r2SCAN+rVV10 predicts that C3H5ClCu2N4S in C2/c has a bulk modulus B_0 of 30 GPa.